Computed values

At the MACE-MPA-0 (machine-learned potential) level, CuAgGa2S2Se2 (space group P1) shows a lowest q = 0 optical phonon frequency ν_opt (minus sign if imaginary) of 48.70 cm-1.
At the DFT-r2SCAN level, CaZnO2 (space group Pnma) shows an average volume per atom of 11.9 Å3/atom.
At the DFT-HSE06 level, Na2CoGeO4 (space group Pmn2_1) shows a calculated E_g^dir of 3.20 eV.
At the DFT-PBEsol level, Pd8Ni3Pt (space group P1) (uniaxial strain ∥ [100]: +1.6%) shows a magnetization M of 0.45 μB per atom.
At the r2SCAN+rVV10 level, In37.1Mg3.7O59.3 glass (remark: a learned potential made the glass; this method failed its lab check; its conductivities tend to be low) shows a vibrational thermal conductivity at 100 K in the Allen–Feldman model of 0.449 W/(m·K), a vibrational thermal conductivity at 150 K in the Allen–Feldman model of 0.592 W/(m·K), a vibrational thermal conductivity at 200 K in the Allen–Feldman model of 0.692 W/(m·K), a vibrational thermal conductivity at 250 K in the Allen–Feldman model of 0.759 W/(m·K), a vibrational thermal conductivity at 400 K in the Allen–Feldman model of 0.860 W/(m·K) and a vibrational thermal conductivity at 500 K in the Allen–Feldman model of 0.889 W/(m·K).
At the DFT-r2SCAN level, Ca3P14 (space group P21/c) shows an energy offset between the first and second valence bands of 0.18 eV.
According to r2SCAN with HSE06 band edges, F vacancy in K2AlF5·H2O (space group Cmcm) (site 8e at 0.2 0 0) has a no. of unpaired electrons for defect charge +1 of 0.00, a no. of unpaired electrons for defect charge 0 of 1 and a no. of unpaired electrons for defect charge -1 of 0.00.
According to DFT-r2SCAN, CsLi2(SH)3 (space group P21/m) has an elastic constant C11 of 22.1 GPa, an elastic constant C12 of 10.9 GPa, an elastic constant C13 of 4.9 GPa, an elastic constant C22 of 27.3 GPa, an elastic constant C23 of 13.1 GPa and an elastic constant C33 of 23.9 GPa.
At the rVV10 level, YFI2 (space group P63/mmc) shows a lowest q = 0 optical phonon frequency ν_opt (minus sign if imaginary) of 17.36 cm-1.
At the DFT-r2SCAN level, CaCu4Ga8 (space group I4/mmm) shows a R at λ = 450 nm of 72 %, a R at λ = 550 nm of 74 %, a R at λ = 633 nm of 75 % and a R at λ = 650 nm of 76 %.
According to DFT-HSE06, Zr4MoIr3 (space group I4/mmm) has a calculated E_gap of 0.00 eV.
At the DFT-r2SCAN level, Y3OsZn2 (space group P4/mmm) shows an elastic stiffness coefficient c33 of 102.0 GPa, an elastic stiffness coefficient c44 of 50.75 GPa, a Poisson's ratio from the Hill-averaged bulk and shear moduli of 0.284, a polycrystalline longitudinal sound velocity of 4.247 km/s, a S-wave velocity of the polycrystalline material of 2.334 km/s and a Debye temperature from elastic constants of 277.9 K.
At the DFT-r2SCAN level, Pd4Pt4Te (space group I4/mmm) shows an elastic constant C11 of 276 GPa, an elastic constant C12 of 147 GPa, an elastic constant C13 of 184 GPa, an elastic constant C33 of 247 GPa, an elastic constant C44 of 67.4 GPa and an elastic constant C66 of 26.8 GPa.
At the r2SCAN+rVV10 level, CdSn2O2IBr (space group Cm) shows a m* of holes at 4° from the a-axis of 0.36 m0, a hole mass along the b-axis of 2.2 m0 and a hole effective mass m_h* at 4° from the (001) normal of 4.3 m0.
At the DFT (LDA) level, Ag4Au4Al (space group Cm) shows a D(E) averaged from about 0.4 eV below to about 0.4 eV above E_F of 0.289 states/eV per atom.
At the r2SCAN+SOC level, free holes in BaAg2GeS4 (space group I-42m) shows a max. power factor/τ (Seebeck magnitude ≥ 100 μV/K, T = 300 K) of 3.2 ×10¹⁰ W/(m K² s), a max. power factor/τ (Seebeck magnitude ≥ 100 μV/K, T = 600 K) of 9.0 ×10¹⁰ W/(m K² s) and a max. power factor/τ (Seebeck magnitude ≥ 100 μV/K, T = 900 K) of 25 ×10¹⁰ W/(m K² s).